First-principles data

Mo₅P₃ (space group Amm2, #38) by r2SCAN+rVV10 → mass density 8.09 g/cm3, E_hull (compound itself excluded from the hull) 93 meV per atom, cohesion energy 5.54 eV/atom, DOS(E_F) 0.58 per eV per atom
amorphous Fe62Y25B13 by r2SCAN meta-GGA (remark: a learned potential made the glass) → ρ 6.069 g/cm3, formation energy relative to the pure elements 0.075 eV/atom
WAl₈Sc₇F₄₈ (space group R3̄, #148) by r2SCAN meta-GGA → mass density 3.18 g/cm3, E_hull (compound itself excluded from the hull) 25 meV per atom, cohesion energy 5.61 eV/atom
Zn₃Ni₂Ti₃ (space group R3̄m, #166) by r2SCAN meta-GGA → mass density 6.85 g/cm3, E_hull (compound itself excluded from the hull) 53 meV per atom, cohesion energy 3.77 eV/atom, DOS(E_F) 0.48 per eV per atom
Ni6Ir15Pt4Ga2 (space group C2/m) by r2SCAN meta-GGA → mass density 18.67 g/cm3, E_hull (compound itself excluded from the hull) 73 meV per atom, cohesion energy 6.12 eV/atom, DOS(E_F) 0.91 per eV per atom
CuMn3N4 (space group I4/mmm) by r2SCAN meta-GGA → mass density 6.50 g/cm3, E_hull (compound itself excluded from the hull) 172 meV per atom, cohesion energy 4.36 eV/atom, DOS(E_F) 0.30 per eV per atom
Li2PbGeTe3Se (space group Cm) by HSE06 hybrid DFT → mass density 5.281 g/cm3, average nearest-neighbor distance 2.581 angstrom, a-axis lattice constant 8.772 angstrom, cell length b 10.38 angstrom, length of lattice vector c 6.571 angstrom, conventional unit-cell parameter β 127.4 degrees
GaB₄N₄ (space group P6̄m2, #187) by r2SCAN+rVV10 → mass density 2.84 g/cm3, E_hull (compound itself excluded from the hull) 77 meV per atom, cohesion energy 6.44 eV/atom, DOS(E_F) 0.06 per eV per atom
glassy Ge₀.₄₄As₀.₀₈Te₀.₂₄Se₀.₂₄ by r2SCAN+rVV10 (remark: a learned potential made the glass) → ρ 5.07 g/cm3
Cd₂GaZr (space group I4/mmm, #139) by r2SCAN meta-GGA → mass density 7.888 g/cm3, average nearest-neighbor distance 2.877 angstrom, a-axis lattice constant 4.069 angstrom, length of lattice vector c 9.812 angstrom, average distance from the Cd site to its 12 nearest neighbors 3.083 angstrom
Hf2Co2H (space group Cmce) by DFT (PBEsol) → mass density 12.62 g/cm3, E_hull (compound itself excluded from the hull) 68 meV per atom, DOS(E_F) 0.77 per eV per atom
glassy Hf₀.₅₆Ta₀.₄₄O₂.₂₂ by r2SCAN+rVV10 (remark: a learned potential made the glass) → ρ 8.40 g/cm3